DFT results

cubic GaMn3 in Fm-3m
functional: MACE-MPA-0 (machine-learned potential)
volume of the conventional unit cell: 198.6 Å³
number of atoms in the cell: 16

CaCuH6Os in R3m
functional: r2SCAN
volume of the conventional unit cell (hexagonal axes, 54 atoms): 515.2 Å³

LaRh2Ti2 in I4/mmm
functional: r2SCAN+D3(BJ)-ATM+SOC
volume of the conventional unit cell: 197.3 Å³
number of atoms in the cell: 10

AlBi2Ga2P in I-4m2
functional: PBEsol
volume of the conventional unit cell (Z = 2): 330.3 Å³
volume per atom: 27.52 Å³

PtWZr6 in I4/mmm
functional: r2SCAN-L
volume of the conventional unit cell (16 atoms): 334.0 Å³

Ga2SeS in P63mc
functional: LDA
volume of the conventional unit cell: 177.9 Å³
number of formula units Z: 2

wolframite-type MgO4W
functional: LAK
volume of the conventional unit cell (Z = 2): 132.1 Å³

Ga4PAs2Sb in I-42m
functional: r2SCAN
volume of the conventional unit cell: 375.7 Å³
number of formula units Z: 2

hexagonal GaTe in P63/mmc
functional: PBE+D3(BJ)
volume of the conventional unit cell: 239.4 Å³
number of atoms in the cell: 8

GaNY3 in Pm-3m
functional: SCAN
volume of the conventional unit cell (Z = 1): 105.7 Å³

Ag3S6Sb2Sc in R3
functional: r2SCAN+rVV10
volume of the conventional unit cell (hexagonal axes): 898.2 Å³
number of formula units Z: 3
volume per atom: 24.95 Å³

NbRhSn in F-43m
functional: PBEsol
volume of the conventional unit cell (12 atoms): 230.0 Å³
volume per atom: 19.16 Å³

NbMoN2 in P-3m1
functional: PET-OMat-S (machine-learned potential)
volume of the conventional unit cell: 42.25 Å³
number of atoms in the cell: 4

HfNiRuSi2 in I-4m2
functional: PET-OMat-S (machine-learned potential)
volume of the conventional unit cell (10 atoms): 145.1 Å³

Fe4PdNi7 in P-1
functional: PET-OMat-S (machine-learned potential)
volume of the conventional unit cell (Z = 1): 138.4 Å³

AlTa2 in Fmmm
functional: r2SCAN+SOC
volume of the conventional unit cell (Z = 4): 206.1 Å³
volume per atom: 17.17 Å³

fcc Hf
functional: BEEF-vdW
volume of the conventional unit cell: 90.06 Å³
number of atoms in the cell: 4
volume per atom: 22.52 Å³

ordered Zn0.5Hg0.5Se0.5Te0.5 in R3m
functional: PET-OMAD-S (machine-learned potential)
volume of the conventional unit cell (hexagonal axes): 339.7 Å³
number of atoms in the cell: 12

Au4Sr5Te3 in P-3m1
functional: r2SCAN+rVV10
volume of the conventional unit cell (12 atoms): 374.3 Å³
volume per atom: 31.19 Å³

AlAsGaN in P3m1
functional: PBE
volume of the conventional unit cell: 68.46 Å³
number of atoms in the cell: 4

La4Fe6O15 in Cm
functional: r2SCAN
volume of the conventional unit cell (Z = 2): 678.0 Å³
volume per atom: 13.56 Å³

Be9Co2Ge in P-4m2
functional: r2SCAN
volume of the conventional unit cell: 99.96 Å³
number of formula units Z: 1
volume per atom: 8.330 Å³

GaO6Sc3 in R3
functional: MACE-MPA-0 (machine-learned potential)
volume of the conventional unit cell (hexagonal axes): 344.6 Å³
number of formula units Z: 3
volume per atom: 11.49 Å³

ordered Mg0.2Cd0.6Hg0.2Se0.2Te0.8 in Cm
functional: PET-OMAD-S (machine-learned potential)
volume of the conventional unit cell: 657.6 Å³
number of atoms in the cell: 20